{"formula": "Ti3Po2O10", "sg": "Pbcn", "xc": "HSE06", "conventional cell volume (Z = 4) [Å³]": 706.2, "volume per atom [Å³]": 11.77}
{"formula": "Ru2TaGe", "sg": "I4/mmm", "xc": "r2SCAN+rVV10", "unit cell volume [Å³]": 116.9, "number of atoms in the cell": 8}
{"formula": "Ta3VC4", "sg": "R-3m", "xc": "r²SCAN", "conventional cell volume (hexagonal axes, Z = 3) [Å³]": 255.4}
{"formula": "ordered SnS0.4Se0.6", "sg": "R-3m", "xc": "PBE", "unit cell volume (hexagonal axes) [Å³]": 799.1, "number of atoms in the cell": 30, "volume per atom [Å³]": 26.64}
{"formula": "Fr2NaVCl6", "sg": "Fm-3m", "xc": "r2SCAN+U+rVV10", "volume of the conventional unit cell [Å³]": 1108, "number of atoms in the cell": 40}
{"formula": "ordered PbS0.25Se0.5Te0.25", "sg": "Cmmm", "xc": "PBEsol", "cell volume V (16 atoms) [Å³]": 461.9}
{"formula": "CuSbS4", "sg": "C2/c", "xc": "r2SCAN+D4", "cell volume [Å³]": 615.8, "number of atoms in the cell": 24}
{"formula": "NbTiPtSe6", "sg": "P3m1", "xc": "BEEF-vdW", "volume of the unit cell [Å³]": 218.4, "number of atoms in the cell": 9}